- BaLaAgS3 in Cmcm, no. 63, Br replacing S (BrS) (5-fold site), 1 in 18: optB88-vdW (remark: doubtful: it includes the strain energy of another functional's geometry) substitution energy 0.7 eV
- Co5Al4Ge in P4/mmm, Au substituting for Co (site 2 of 3), 1 in 20: DFT (PBEsol) substitution energy 1.2 eV
- FeN2 (iron dinitride) in Pnnm, no. 58, Zn replacing Fe (ZnFe), 1 in 8: PET-OMat-S (machine-learned potential) substitution energy 1.2 eV
- InGa5PAs5 in P2, no. 3, Se replacing As (SeAs) (site 3 of 3), 1 in 10: DFT (PBEsol) (remark: doubtful) substitution energy 0.2 eV
- τ-MnAl in P4/mmm, Co substituting for Mn, 1 in 16: DFT (PBEsol) (remark: doubtful) substitution energy -0.3 eV
- zinc-blende CdS in F-43m, Ni substituting for Cd, 1 in 16: DFT (r2SCAN) substitution energy 1.6 eV
- Fr2AgGaF6 in Fm-3m, no. 225, Pb replacing Ga (PbGa), 1 in 4: DFT (PBEsol) substitution energy 2.4 eV
- GeSe2 in I-42d, W substituting for Ge, 1 in 10: DFT (PBEsol) substitution energy 1.3 eV
- ordered Rb0.5K0.5ScS2 in P-6m2, no. 187, Lu replacing Sc (LuSc), 1 in 8: hybrid DFT (HSE06) (remark: doubtful: it includes the strain energy of another functional's geometry) substitution energy -0.3 eV
- Bi3Sb3S2Te7 in P1, no. 1, I replacing Te (ITe) (site 1 of 7), 1 in 14: mBEEF (remark: doubtful: it includes the strain energy of another functional's geometry) substitution energy 0.1 eV
- HfTe3 (hafnium tritelluride) in P21/m, no. 11, Zr replacing Hf (ZrHf), 1 in 8: HSE06+D3(BJ) substitution energy -0.4 eV
- Ba2OFAt in C2/m, K substituting for Ba (5-fold site), 1 in 12: DFT (PBEsol) substitution energy 3.9 eV